First-principles data

At the PET-OMat-S (machine-learned potential) level, half-Heusler TiCoAs [F-43m] shows a unit cell volume (Z = 4) of 176.4 Å³.